Computed values

barium gold zinc phosphide Ba₃Au₂Zn₂P₄ (space group No. 164) / r²SCAN / shear modulus of elasticity 36.3 GPa / E-modulus 91.6 GPa / Poisson's ratio 0.26 / calculated density 6.57 g/cm³ / hydrostatic bulk modulus 63.6 GPa / universal anisotropy 0.06
ordered Ta₁.₅Nb₁.₅Sn (space group No. 155) / r²SCAN / shear modulus of elasticity 24 GPa / E-modulus 69 GPa
zinc tin oxide Zn₂Sn₃O₈ (space group No. 12) / r²SCAN / shear modulus of elasticity 54 GPa / E-modulus 144 GPa
Ag5IO6 (space group R-3c) / r²SCAN / shear modulus of elasticity 16.2 GPa / E-modulus 46.2 GPa / Poisson's ratio 0.42 / calculated density 7.74 g/cm³ / hydrostatic bulk modulus 100 GPa / universal anisotropy 0.41